Computed values

Formula, Symmetry, Case, Theory, Result
Pb7Se6Te, R-3m, "neutral Pb vacancy defect (site 1 of 4), 42-atom cell", r2SCAN meta-GGA, calculated largest energy gap near the Fermi level 0.765 eV; calculated ε(lowest unoccupied) − ε(highest occupied) 0.000 eV
AlSiO3, P-31m, at 600 K, r2SCAN meta-GGA, phonon frequency at 50% of cumulative κ_lat (grain size 100 nm) 175 cm⁻¹; phonon frequency at 90% of cumulative κ_lat (grain size 100 nm) 413 cm⁻¹
BaCu2Zn2As3, Cmcm, -, r2SCAN meta-GGA, "mean ε2 over 800–2500 nm (interband only, no Drude term) 11"
Hf3Zr3AuSb2, P-62m, -, r2SCAN meta-GGA, bare intraband plasma frequency ħω_p 3.03 eV; minimum unscreened ħω_p over polarizations 1.47 eV; lowest-energy plasmon 16.42 eV; solar absorptivity of the opaque material 45 %; visible light transmission (VLT) through a 10 nm film 23 %; hyperbolic window width 0.00 eV